First-principles data

sodium lithium hafnium sulfide NaLi3HfS4 in P-43m
functional: r2SCAN meta-GGA
unit cell volume (9 atoms): 219.2 Å³

hafnium titanium nitride Hf2TiN3 in I4/mmm
functional: PET-MAD-S 1.6 (machine-learned potential)
cell volume V: 132.9 Å³
number of atoms in the cell: 12